First-principles data

MgGa2Te2Se2 (C2)
functional: r2SCAN+rVV10
density ρ: 4.80 g/cm³
cohesive energy: 3.35 eV/atom

BaNi2(AsO4)2 (R-3)
functional: r2SCAN+U
mean Ba on-site force constant: 59 N/m
mean Ni on-site force constant: 214 N/m
mean As on-site force constant: 768 N/m
mean O on-site force constant: 256 N/m

Cu2CdGeS4(010) deposited on Ge2Sb2Te5(0001)
functional: r2SCAN+rVV10 with HSE06 band edges
valence band offset of Cu2CdGeS4 with respect to Ge2Sb2Te5: -1.11 eV
conduction band offset of Cu2CdGeS4 with respect to Ge2Sb2Te5: 0.258 eV

KZn2Ge2 (I4/mmm)
functional: r²SCAN
average atomic basin volume of potassium from Bader analysis: 18.0 Å3
average atomic basin volume of zinc from Bader analysis: 17.1 Å3
average atomic basin volume of germanium from Bader analysis: 24.9 Å3

Cu3GaF8 (P21)
functional: r2SCAN+U
F 2p PDOS per atom integrated over occupied states: 5.6
centroid of the occupied F 2p PDOS (E_VBM = 0): -5.70 eV

K2Zn2Be2Si3O11 (Imma), at 300 K
functional: r²SCAN
cubic anharmonicity of the forces at classical thermal amplitudes as a percentage of the harmonic term: 14
percentage contribution of four-phonon processes to the scattering of heat-carrying phonons: 23
percentage contribution of tunneling to thermal conductivity: 20

Ge(SeO3)2 (P21/c), Ga substitutional on Ge (Ga_Ge)
functional: HSE06
acceptor level (-/0) above Ev: 0.70 eV
acceptor level (-/0) below Ec: 5.13 eV

K2UI2Cl4 (C2/m)
functional: r2SCAN+U
onset of opposite-spin states below the top of the valence band: 0.51 eV
energy separation between the spin-up and spin-down conduction band minima: 0.98 eV